Simulation summary

La₃ONSe₂ in #12
functional: r²SCAN
rms displacement along one axis at 298 K (La): 0.082 Å
rms displacement along one axis at 298 K (O): 0.093 Å
rms displacement along one axis at 298 K (N): 0.090 Å
rms displacement along one axis at 298 K (Se): 0.105 Å

GaGeAsSe in #156
functional: r²SCAN
powder d: 29.4 pm/V
largest d with pump and harmonic polarised alike: 40.0 pm/V
Miller ratio: 0.055 pm/V

AgNb3O8 in Ibam, (101) surface, ending in half a plane of O over 2 O, from the bulk band edges
functional: HSE
surface electron affinity: 4.81 eV

MgScMoO₄ in #74
functional: HSE
theoretical band gap: 3.13 eV